DFT-r2SCAN predicts that cubic Ti3 W1 in Fm3̄m, cubic has a W spin moment magnitude (with SOC) of 0.42 μB and a net spin moment with SOC of 2.15 μB per formula unit.
DFT-HSE06 predicts that orthorhombic Be2 Cd1 Te3 in Cmc2₁, orthorhombic has a volume of 26 Å^3/atom.
DFT-r2SCAN gives orthorhombic Bi2 Sc5 Si2 in Cmce, orthorhombic an Im ε_inter at ħω = 0.5 eV of 25, an Im ε_inter at ħω = 0.75 eV of 24, an Im ε_inter at ħω = 1 eV of 23, an Im ε_inter at ħω = 1.25 eV of 20, an Im ε_inter at ħω = 1.5 eV of 22 and an Im ε_inter at ħω = 2 eV of 16.
r2SCAN+rVV10 gives monoclinic K2 Pa1 Se6 Sm2 in C2/m, monoclinic an average QTAIM atomic volume of K of 22.2 Å^3, an average QTAIM atomic volume of Sm of 18.7 Å^3, an average QTAIM atomic volume of Pa of 21.4 Å^3 and an average QTAIM atomic volume of Se of 40.3 Å^3.
DFT-r2SCAN predicts that tetragonal As1 Ge1 Zr4 in P4/mcc, tetragonal has an unscreened free-carrier plasma energy ħω_p of 3.43 eV, a minimum Drude plasma frequency over polarization directions of 2.02 eV, a first (lowest) plasmon energy of 17.66 eV, a solar absorptance of an opaque sample of 44 %, a T_lum (film thickness 10 nm) of 24 % and a spectral extent of optical hyperbolicity of 0.00 eV.
MACE-MPA-0 (machine-learned potential) gives ScNbFeSi2 in C2/m a volume of 15 Å^3/atom.
DFT-HSE06 gives tetragonal Al4 In1 Rh1 Y1 in P4/mmm, tetragonal a D(E) averaged from about 0.2 eV below to about 0.2 eV above EF of 0.223 states/eV per atom.
DFT-r2SCAN gives marcasite-type RuP2 in Pnnm an average QTAIM atomic volume of Ru of 14.1 Å^3 and an average QTAIM atomic volume of P of 14.8 Å^3.
DFT-PBEsol predicts that tetragonal Hg1 Mg1 Te2 in I4̄2d, tetragonal (remark: doubtful) has a static dielectric constant of 14.
DFT-r2SCAN predicts that a CsCl-type TiCo(100) slab (half a plane of Co termination above Ti) has a surface formation energy of 2.9 J m-2.
HSE06 with spin-orbit coupling predicts that orthorhombic Hf1 Se5 in Pmmn, orthorhombic has a HSE06+SOC band gap of 0.14 eV and a topologically nontrivial band gap calculated with HSE06 of 0.14 eV.
PBEsol+DMFT predicts that orthorhombic Ga1 Mg1 Ru1 in Cmcm, orthorhombic has a max. long-lived d moment (PM state) of 0.085 μB, a maximum equal-time d-shell moment of 1.377 μB and a quasiparticle mass enhancement 1/Z of 1.132.
r2SCAN+rVV10 with HSE06 band edges predicts that gold(100) (Fm3̄m) on calcium telluride (100) (Fm3̄m), coincidence cell 2 (remark: this method failed a lab check: a barrier's change between two metals on one substrate) has an electron injection barrier of 1.04 eV and a hole injection barrier of 0.981 eV.
HSE06+D3(BJ) gives a two-dimensional crystal of orthorhombic Ni2 Ta1 Te2 in Pnma, orthorhombic (1 layer) a calculated band gap of 0.0 eV.
optB88-vdW predicts that YHI2 in P63/mmc has an electron band mass of 0.77 m₀.
DFT-r2SCAN predicts that a rhombohedral Co1 Ga1 Ni6(101̄7) slab in R3̄m, rhombohedral has a surface formation energy of 2.2 J m-2.
SevenNet-l3i5 (machine-learned potential) gives a tetragonal Hf1 In2(001) slab in I4₁/amd, tetragonal (20.1 Å film) a surface formation energy of 1.1 J m-2.
DFT-PBEsol predicts that monoclinic Pb6 Se1 Te5 in C2/m, monoclinic has a lowest zone-centre optic mode frequency (negative when imaginary) of 26.47 1/cm, a directionally averaged lattice thermal conductivity κL at room temperature of 1.258 W/mK and a direction-averaged lattice contribution to the thermal conductivity at room temperature with every element isotopically pure of 1.260 W/mK.
r2SCAN+rVV10 predicts that the AlInAs₂(100) (P4̄m2) [zincblende (110)]/barium trisulfide (001) (P4̄2₁m) interface has a work of separation of 0.85 J m-2, a shortest nearest-neighbor distance across the interface of 2.19 Å and an interface dipole barrier of 0.32 eV.
r2SCAN+SOC predicts that cubic Hf1 Pd1 Rh1 Sn1 in F4̄3m, cubic has a D(E) averaged from about 0.2 eV below to about 0.2 eV above EF of 0.537 states/eV per atom and a Fermi-surface average of vF of 4.065 10⁵ m/s.
DFT-r2SCAN gives monoclinic Mo1 N8 Na4 Pu3 in Cm, monoclinic a calculated band gap in the presence of spin-orbit coupling of 0.10 eV.
r2SCAN+U and HSE06 predicts that monoclinic Mn1 Ni1 O12 V4 in C2, monoclinic has a wavenumber of the highest-lying longitudinal polar phonon of 1028 1/cm.
HSE06 with spin–orbit coupling predicts that electrons in Hg3O2Cl2 in P21/c has a Seebeck coefficient S at T = 600 K and doping concentration 1e+18 cm⁻³ of -409 μV/K, a Seebeck coefficient S at T = 600 K and doping concentration 1e+19 cm⁻³ of -218 μV/K and a Seebeck coefficient S at T = 600 K and doping concentration 1e+20 cm⁻³ of -72 μV/K.
r2SCAN with HSE06 band edges gives V(H) in tetragonal H4 K2 Mg1 in I4/mmm, tetragonal (site 4e at 0 0 0.15, in equilibrium with the phases into which the crystal would decompose) a defect formation energy ΔHD,q (q = +1, EF = EV) of -1.99 eV, a defect formation energy ΔHD,q (q = 0, EF = EV) of 0.71 eV and a defect formation energy ΔHD,q (q = -1, EF = EV) of 4.87 eV.
r2SCAN+rVV10, harmonic predicts that rhombohedral As2 Se3 in R3̄m, rhombohedral has a min ω_opt(Γ) (r2SCAN, < 0 if imaginary) of 23 1/cm, a highest Γ-point phonon frequency without LO-TO splitting (r2SCAN) of 256 1/cm, a lowest wavenumber of the cell-doubling phonons calculated with r2SCAN (negative if imaginary) of -56 1/cm, a r2SCAN imaginary soft-mode frequency (most negative value, 0 if none) of -56 1/cm and a highest phonon frequency calculated with r2SCAN of 256 1/cm.
DFT-r2SCAN gives hexagonal As1 Sc1 in P6₃/mmc, hexagonal an As quadrupolar coupling constant CQ (absolute value) of 3.84 MHz and a highest ν_NQR(As) of 1.92 MHz.
r2SCAN+rVV10 with HSE06 band edges predicts that P-31m Li2ZrF6(10-10) on P42/mnm TiO2(100) has a VBM of the film relative to the substrate of -2.13 eV and a CBM of the film relative to the substrate of 3.48 eV.
PET-OMat-S (machine-learned potential) gives Si3Ge7 in R3m (+2% biaxial strain in the (0001) plane, other dimensions held) (remark: without LO-TO splitting) an ω_max(Γ) of 429 1/cm.
HSE12s gives orthorhombic Hf2 N4 Ti1 Zr1 in Pmmm, orthorhombic a calculated band gap of 0.0 eV.
DFT-r2SCAN predicts that monoclinic Al2 Pd2 Sc1 in C2/m, monoclinic has a PDOS(EF) of scandium 3d orbitals per eV per atom of Sc of 0.59, a PDOS(EF) of palladium 4d orbitals per eV per atom of Pd of 0.16 and a PDOS(EF) of aluminum 3p orbitals per eV per atom of Al of 0.31.
SevenNet-0 (machine-learned potential) predicts that monoclinic Al1 Na1 O8 Se2 in C2/m, monoclinic has a formation energy per atom of -1.4 eV/atom.
r2SCAN+rVV10 predicts that the aluminum diboride (101̄2) (P6/mmm)/Sr₃P₄(010) (Fdd2) interface has a shortest nearest-neighbor distance across the interface of 1.92 Å and an interface dipole barrier of 1.73 eV.